formula; symmetry; theory; remark; result
Sc₂GaAlAs₄; #38; DFT (PBEsol); -; "cell volume 405.5 Å³; number of formula units Z 2"
CeIr2; Fd-3m; DFT (PBE); -; "cell volume (24 atoms) 443.0 Å³; volume per atom 18.46 Å³"
Zr₆Ni₂ON; #12; DFT (r2SCAN); -; cell volume (20 atoms) 321.8 Å³
RuSn; Pm-3m; PET-MAD-S 1.6+D3(BJ) (machine-learned potential); -; "cell volume 32.40 Å³; number of formula units Z 1"
CuScO2; P-6m2; DFT (PBEsol); -; "cell volume (Z = 1) 48.16 Å³; volume per atom 12.04 Å³"
Ag₂CoSn; #6; MACE-MPA-0 (machine-learned potential); -; "cell volume (Z = 2) 139.4 Å³; volume per atom 17.43 Å³"
SrSbSe₂F; #129; r2SCAN+D3(BJ); -; "cell volume (10 atoms) 237.7 Å³; volume per atom 23.77 Å³"
NaMg(CO₃)₂; #148; DFT (r2SCAN); -; "cell volume (hexagonal axes) 323.1 Å³; number of atoms in the cell 30; volume per atom 10.77 Å³"
Zr₂AgAl; #25; PET-MAD-S 1.6 (machine-learned potential); doubtful: it relaxed to a cell whose proportions differ from the given one's by over 8%; cell volume (4 atoms) 78.18 Å³
Mn₂GeRuO₆; #146; r2SCAN+U; -; cell volume (hexagonal axes, 30 atoms) 322.2 Å³
niobium(V) oxide; #12; DFT (r2SCAN); doubtful: a label or description may not fit the structure that was computed; cell volume (Z = 2) 241.2 Å³
SrMg2InGe; I4mm; DFT (r2SCAN); -; "cell volume (10 atoms) 254.2 Å³; volume per atom 25.42 Å³"
Ba₇Ca₈Ni(O₂)₁₆; #1; PBE0; -; cell volume (48 atoms) 697.0 Å³
Mo3Ru; Immm; HSEsol+SOC; -; cell volume (Z = 2) 117.5 Å³
HfSiS; P4/nmm; DFT (r2SCAN); -; "cell volume 99.60 Å³; number of atoms in the cell 6; volume per atom 16.60 Å³"
Ba₂Cu₂O₃; #12; SG4; -; "cell volume (Z = 2) 287.4 Å³; volume per atom 20.53 Å³"
dihafnium nitride; #58; SevenNet-0 (machine-learned potential); -; "cell volume 92.14 Å³; number of atoms in the cell 6; volume per atom 15.36 Å³"
HgGaTeI; #156; r2SCAN+D3(BJ); -; cell volume (4 atoms) 133.3 Å³
Sb4SeS3I4; Pm; PBE+D3; -; "cell volume (Z = 1) 372.8 Å³; volume per atom 31.07 Å³"
Ag₆In₈BiSb; #8; DFT (PBEsol); -; "cell volume 733.3 Å³; number of formula units Z 2"
Ti₂NbAl₉; #12; DFT (PBE); -; "cell volume 382.9 Å³; number of atoms in the cell 24"
zinc selenide; #129; PET-OMAD-S+D3(BJ) (machine-learned potential); -; cell volume (Z = 2) 79.57 Å³
Sr2TiRuO6; I4/m; DFT (r2SCAN); -; "cell volume 239.9 Å³; number of formula units Z 2"
ZnAl; #129; PET-OMat-S (machine-learned potential); -; "cell volume 63.21 Å³; number of atoms in the cell 4"